Calculated properties

r2SCAN with HSE06 band edges predicts that an O vacancy (VO) in double perovskite La2ZnPtO6 (crystallographic site 4e, x/a = 0.35, y/b = 0.21, z/c = 0.05) (remark: further charges may be stable) has an emission width at 300 K (electron capture at charge +1) of 0.51 eV.
mTASK gives orthoferrite SmFeO3 in Pnma (on the r2SCAN+U structure) (remark: 4f levels left out) a computed least direct gap of 2.97 eV. In experiments on it, the optical gap is 2.06 eV.
DFT-PBEsol gives Zn-site In (InZn) (site 1 of 2) in ordered Cd0.25Zn0.75S in P-4m2, No. 115 (1 out of 12) a substitution energy of 1.59 eV.
r2SCAN+rVV10 gives Ag substituting for Pd in PdSe2O5 in C2/c (1 in 4) a net spin moment of the cell of 1 μB and a largest spin moment on one atom of 0.453 μB.